Crystal	Space group	System	Method	Result
YZrSbO₆	P312	-	SevenNet-l3i5 (machine-learned potential)	Voigt–Reuss–Hill shear modulus 62.71 GPa; polycrystalline Young's modulus (Hill) 163.1 GPa; stiffness matrix element C11 265.8 GPa; stiffness matrix element C12 129.7 GPa; stiffness matrix element C13 93.02 GPa; stiffness matrix element C33 144.3 GPa
ordered HgSe₀.₅S₀.₅	P4̄m2	(2+2) SL	Stillinger-Weber (force field)	Voigt–Reuss–Hill shear modulus 21.22 GPa; polycrystalline Young's modulus (Hill) 56.88 GPa; Poisson's ratio (Voigt–Reuss–Hill average) 0.340; longitudinal wave speed cL in a polycrystal 3.309 km/s; vt (polycrystal) 1.629 km/s; elastic-constant Debye temperature TD 182.4 K
Ca₄Pd₄ZnAg	C2/m	-	PET-OMAD-S (machine-learned potential)	Voigt–Reuss–Hill shear modulus 27.92 GPa; polycrystalline Young's modulus (Hill) 73.80 GPa; highest zone-center phonon frequency of the computed cell 224.6 cm^-1; enthalpy of mixing ΔH_mix from the Immm end members Ca₂Pd₂Zn and Ca₂Pd₂Ag -5.520 meV atom⁻¹; Poisson's ratio (Voigt–Reuss–Hill average) 0.322; longitudinal wave speed cL in a polycrystal 4.196 km/s
MgCoNi2B	P4/mmm	-	PBEsol	Voigt–Reuss–Hill shear modulus 88.01 GPa; polycrystalline Young's modulus (Hill) 226.0 GPa; stiffness matrix element C11 376.9 GPa; stiffness matrix element C12 66.12 GPa; stiffness matrix element C13 72.82 GPa; stiffness matrix element C33 393.7 GPa
Hf2CuAl	Amm2	-	PET-OMAD-S (machine-learned potential)	Voigt–Reuss–Hill shear modulus 63.45 GPa; polycrystalline Young's modulus (Hill) 160.6 GPa; Poisson's ratio (Voigt–Reuss–Hill average) 0.266; longitudinal wave speed cL in a polycrystal 4.344 km/s; vt (polycrystal) 2.454 km/s; elastic-constant Debye temperature TD 312.2 K
ordered InAs₀.₂Sb₀.₈	R3̄m	-	PET-MAD-S 1.6 (machine-learned potential)	Voigt–Reuss–Hill shear modulus 25.93 GPa; polycrystalline Young's modulus (Hill) 66.83 GPa; stiffness matrix element C11 84.85 GPa; stiffness matrix element C12 31.58 GPa; stiffness matrix element C13 41.69 GPa; stiffness matrix element C33 74.42 GPa
Cs₂BaCdAs₂	C2	-	SevenNet-0 (machine-learned potential)	Voigt–Reuss–Hill shear modulus 6.87 GPa; polycrystalline Young's modulus (Hill) 17.47 GPa; highest zone-center phonon frequency of the computed cell 146.8 cm^-1; total energy with respect to the P4̄m2-ordered phase -7.329 meV atom⁻¹; Poisson's ratio (Voigt–Reuss–Hill average) 0.271; longitudinal wave speed cL in a polycrystal 2.188 km/s
In₂GaBN₄	I4̄2m	-	r2SCAN	Voigt–Reuss–Hill shear modulus 97.87 GPa; polycrystalline Young's modulus (Hill) 250.7 GPa; stiffness matrix element C11 271.0 GPa; stiffness matrix element C12 141.6 GPa; stiffness matrix element C13 147.7 GPa